First-principles data

Dy2GeBr2 (space group P-3m1, trigonal) by HSE06 (remark: 4f levels left out) => calculated bandgap energy 0.41 eV